Computed values

[PBE+D3(BJ)] PbHgTe2 (R3m), sheet, 1 layer: harmonic mean of the directional hole effective masses = 0.103 m_0
[DFT (PBEsol)] ZnBeS2 (P-4m2), -2.4% uniaxial deformation along [001]: harmonic mean of the directional hole effective masses = 0.429 m_0, arithmetic mean of the Voigt and Reuss shear moduli = 46.41 GPa, isotropic Young's modulus in the Voigt–Reuss–Hill (VRH) scheme = 119.0 GPa, C11 = 158.3 GPa, C12 = 40.20 GPa
[DFT (PBEsol)] HgBe3S4 (P-43m): harmonic mean of the directional hole effective masses = 0.541 m_0, arithmetic mean of the Voigt and Reuss shear moduli = 39.88 GPa, isotropic Young's modulus in the Voigt–Reuss–Hill (VRH) scheme = 103.6 GPa, highest Γ-point phonon frequency of the simulation cell = 554.8 cm-1, mixing energy relative to HgS and BeS in the F-43m structure = 99.54 meV atom⁻¹, Poisson's ratio (Voigt–Reuss–Hill average) = 0.299
[GLLB-SC] ordered Mg0.5Cd0.5S0.5Se0.5 (P3m1), +2.4% uniaxial deformation along [11-20]: harmonic mean of the directional hole effective masses = 0.560 m_0
[DFT (PBE)] ordered MgSn0.5Si0.5N2 (I-4): harmonic mean of the directional hole effective masses = 1.074 m_0
[DFT (r2SCAN)] fluorite cadmium fluoride (Fm-3m): harmonic mean of the directional hole effective masses = 2.721 m_0
[PW91] zinc blende gallium phosphide (F-43m): harmonic mean of the directional hole effective masses = 0.194 m_0; vs observed: hole mass = 0.6 m_e (single value)
[optB88-vdW] rock-salt MgS (Fm-3m): harmonic mean of the directional hole effective masses = 0.506 m_0
[GLLB-SC] B3N2P (I-4m2) (remark: doubtful): harmonic mean of the directional hole effective masses = 0.425 m_0
[DFT (LDA)] Pb3BaSe4 (Pm-3m): harmonic mean of the directional hole effective masses = 0.121 m_0, arithmetic mean of the Voigt and Reuss shear moduli = 26.38 GPa, isotropic Young's modulus in the Voigt–Reuss–Hill (VRH) scheme = 67.99 GPa, highest Γ-point phonon frequency of the simulation cell = 179.6 cm-1, mixing energy relative to BaSe and PbSe in the Fm-3m structure = 28.91 meV atom⁻¹, Poisson's ratio (Voigt–Reuss–Hill average) = 0.289
[DFT (PBEsol)] B1 strontium sulfide, [001]–[110] shear strain: +1.5%: harmonic mean of the directional hole effective masses = 0.502 m_0, arithmetic mean of the Voigt and Reuss shear moduli = 34.61 GPa, isotropic Young's modulus in the Voigt–Reuss–Hill (VRH) scheme = 85.36 GPa, strain energy per atom = 0.489 meV atom⁻¹, shear stress = 0.393 GPa
[WC] B1 barium telluride, under biaxial strain of +2% in the (110) plane: harmonic mean of the directional hole effective masses = 0.373 m_0
[DFT (r2SCAN)] ordered Mg0.5Hg0.5S (P-4m2), under biaxial strain of +2% in the (001) plane: harmonic mean of the directional hole effective masses = 0.417 m_0, strain energy per atom = 2.710 meV atom⁻¹, ⟨σ∥⟩ (tension positive) = 0.902 GPa
[DFT (PBE)] 2H-aluminum nitride, under biaxial strain of -2% in the (0001) plane: harmonic mean of the directional hole effective masses = 0.862 m_0, strain energy per atom = 12.67 meV atom⁻¹, ⟨σ∥⟩ (tension positive) = -9.748 GPa
[DFT (PBEsol)] GaYN2 (P-4m2): harmonic mean of the directional hole effective masses = 1.358 m_0, arithmetic mean of the Voigt and Reuss shear moduli = 32.59 GPa, isotropic Young's modulus in the Voigt–Reuss–Hill (VRH) scheme = 90.58 GPa, C11 = 224.6 GPa, C12 = 67.35 GPa
[DFT (r2SCAN)] VInBa2O6 (Fm-3m) (remark: doubtful): harmonic mean of the directional hole effective masses = 1.393 m_0
[PBEsol+D3(BJ)] Mg3ZnO4 (Pm-3m) (remark: doubtful): harmonic mean of the directional hole effective masses = 0.780 m_0
[MS2] germanium disulfide-II: harmonic mean of the directional hole effective masses = 0.712 m_0
[mBJ] Ag2H2OTe (Pm): harmonic mean of the directional hole effective masses = 0.671 m_0
[DFT (PBEsol)] ordered AlP0.5Sb0.5 (P-4m2), 4 GPa: harmonic mean of the directional hole effective masses = 0.251 m_0
[DFT (PBEsol)] c-boron nitride, +1% equibiaxial strain in (111), other strain components zero: harmonic mean of the directional hole effective masses = 0.521 m_0, strain energy per atom = 3.791 meV atom⁻¹, ⟨σ∥⟩ (tension positive) = 10.26 GPa
[PBE+D3(BJ)] ordered GaSe0.75S0.25 (P3m1), under biaxial strain of -2% in the (0001) plane: harmonic mean of the directional hole effective masses = 0.305 m_0, strain energy per atom = 7.645 meV atom⁻¹, ⟨σ∥⟩ (tension positive) = -2.518 GPa
[DFT (PBEsol)] rutile tin dioxide (P42/mnm): harmonic mean of the directional hole effective masses = 1.415 m_0
[AM05] SiGeO4 (P63): harmonic mean of the directional hole effective masses = 2.158 m_0